{"compound": "K2ZnPd2O6", "space_group": "C2/m, monoclinic", "method": "r2SCAN meta-GGA", "unit cell volume (Z = 2) [Å³]": 298.8}